Compound  Space group  Theory  Result
La2AlTaO4N2  I4/mmm  HSE06  magnetic moment per formula unit 0.00 μB
LiLaSiO₄  Pnma  r2SCAN  total magnetic moment 0.00 μB per formula unit
Zr₇Pd₁₆TlGa₈ intermetallic  Fm3̄m  PBEsol  net magnetisation 0.00 μB per formula unit
rubidium palladium iodide (Rb₈PdI₆)  Pm3̄m  r2SCAN+rVV10  net moment 0.00 μB/formula unit